We ran DFT (r2SCAN) on LuNi in Pnma and found that its energy above the convex hull is 0.0 meV per atom, its E_coh is 4.94 eV/atom, its N(E_F) is 0.58 per eV per atom, its γ_band is 2.74 mJ/(mol K²) and its density is 10.53 g/cm³.
We ran DFT (r2SCAN) on AcZnAl3 in I4mm and found that its energy above the convex hull is 0.0 meV per atom, its E_coh is 3.58 eV/atom, its N(E_F) is 0.25 per eV per atom, its γ_band is 2.90 mJ/(mol K²), its density is 5.75 g/cm³ and its ΔH_f (incl. SOC) is -0.424 eV/atom.
We ran DFT (r2SCAN) on Ni2Pd2Zn3 in R-3m and found that its energy above the convex hull is 103 meV per atom, its E_coh is 3.44 eV/atom, its N(E_F) is 0.49 per eV per atom, its γ_band is 8.12 mJ/(mol K²) and its density is 9.74 g/cm³.
We ran DFT (r2SCAN) on Co5Pt in Amm2 and found that its energy above the convex hull is 66 meV per atom, its E_coh is 4.90 eV/atom, its N(E_F) is 0.79 per eV per atom, its γ_band is 11.22 mJ/(mol K²), its density is 11.67 g/cm³ and its ΔH_f (incl. SOC) is -0.011 eV/atom.
We ran r²SCAN+rVV10 on BaVSe3 in Cmc21 and found that its energy above the convex hull is 0.0 meV per atom, its E_coh is 4.54 eV/atom, its N(E_F) is 0.04 per eV per atom, its γ_band is 0.50 mJ/(mol K²) and its density is 5.65 g/cm³.
When Zr2Ni3Ge in P63/mmc is calculated with DFT (r2SCAN), the energy above the convex hull is 100 meV per atom, the E_coh is 5.42 eV/atom, the N(E_F) is 0.77 per eV per atom, the γ_band is 10.80 mJ/(mol K²) and the density is 8.31 g/cm³.
When SrPt3Ge2 in C2/m is calculated with DFT (r2SCAN), the energy above the convex hull is 50 meV per atom, the E_coh is 5.16 eV/atom, the N(E_F) is 0.39 per eV per atom, the γ_band is 5.52 mJ/(mol K²), the density is 11.78 g/cm³ and the ΔH_f (incl. SOC) is -0.699 eV/atom.
We ran DFT (r2SCAN) on Y2Zr4Ga3C3 in C2/c and found that its energy above the convex hull is 81 meV per atom, its E_coh is 6.00 eV/atom, its N(E_F) is 0.32 per eV per atom, its γ_band is 9.1 mJ/(mol K²) and its density is 6.12 g/cm³.
When Y2Pt2Si in C2/c is calculated with DFT (r2SCAN), the energy above the convex hull is 102 meV per atom, the E_coh is 6.07 eV/atom, the N(E_F) is 0.53 per eV per atom, the γ_band is 6.30 mJ/(mol K²), the density is 9.91 g/cm³ and the ΔH_f (incl. SOC) is -1.201 eV/atom.
When CdBiSb in P3m1 is calculated with r²SCAN+rVV10, the energy above the convex hull is 123 meV per atom, the E_coh is 2.16 eV/atom, the N(E_F) is 0.41 per eV per atom, the γ_band is 2.88 mJ/(mol K²), the density is 8.42 g/cm³ and the ΔH_f (incl. SOC) is 0.076 eV/atom.
When ScVB4 in P6/mmm is calculated with DFT (r2SCAN), the energy above the convex hull is 0.0 meV per atom, the E_coh is 6.46 eV/atom, the N(E_F) is 0.21 per eV per atom, the γ_band is 2.94 mJ/(mol K²) and the density is 4.39 g/cm³.
When Rb2K(CO3)2 in C2/m is calculated with DFT (r2SCAN), the energy above the convex hull is 21 meV per atom, the E_coh is 4.88 eV/atom, the N(E_F) is 0.79 per eV per atom, the γ_band is 20.5 mJ/(mol K²) and the density is 2.97 g/cm³.
We ran r²SCAN+rVV10 on Ba2LaAl2Sb4 in C2/m and found that its energy above the convex hull is 62 meV per atom, its E_coh is 3.97 eV/atom, its N(E_F) is 0.43 per eV per atom, its γ_band is 9.18 mJ/(mol K²), its density is 5.34 g/cm³ and its ΔH_f (incl. SOC) is -0.927 eV/atom.
When Sc4HfNi5 in P4/mmm is calculated with DFT (r2SCAN), the energy above the convex hull is 16 meV per atom, the E_coh is 5.03 eV/atom, the N(E_F) is 0.69 per eV per atom, the γ_band is 16.3 mJ/(mol K²), the density is 6.90 g/cm³ and the ΔH_f (incl. SOC) is -0.459 eV/atom.
We ran DFT (r2SCAN) on Tl4NpF10 in C2/m and found that its energy above the convex hull is 105 meV per atom, its E_coh is 4.01 eV/atom, its N(E_F) is 0.10 per eV per atom, its γ_band is 3.6 mJ/(mol K²), its density is 7.82 g/cm³ and its ΔH_f (incl. SOC) is -2.532 eV/atom.
We ran DFT (r2SCAN) on Hf3ZrSi4 in Pm and found that its energy above the convex hull is 1 meV per atom, its E_coh is 6.32 eV/atom, its N(E_F) is 0.20 per eV per atom, its γ_band is 3.76 mJ/(mol K²), its density is 8.97 g/cm³ and its ΔH_f (incl. SOC) is -0.889 eV/atom.